When ordered Al0.25In0.75 (I4/mmm) is calculated with PET-MAD-S 1.6 (machine-learned potential), the unit cell volume (8 atoms) is 188.2 Å³ and the volume per atom is 23.52 Å³.